1. modified-fluorite O2Ru: vdW-DF volume of the conventional unit cell (12 atoms) 120.5 Å³
2. Bi2Ga2Hf3Ni4Ti (C2): DFT-HSE06 volume of the unit cell 425.0 Å³, number of formula units Z 2, volume per atom 17.71 Å³
3. FeB-type YNi (Pnma): DFT-r2SCAN volume of the unit cell (Z = 4) 160.8 Å³
4. Pb3S3Se2Sn2 (C2/m): PET-OMat-S (machine-learned potential) unit cell volume (Z = 2) 548.1 Å³, volume per atom 27.40 Å³